First-principles data

[r2SCAN] chromium nickel boride (Cr2NiB2) (space group Immm): magnetic moment = 0.00 μB/atom
[r2SCAN+rVV10 with HSE06 band edges] F-43m GaAs(100) on Pnma YCuS2(100): valence offset (film less substrate) = 1.52 eV, conduction offset (film less substrate) = 0.173 eV